Zn7S5Se2 (C2/m) | PBEsol | mean distance from the Zn site to its 6 nearest neighbours 2.552 Å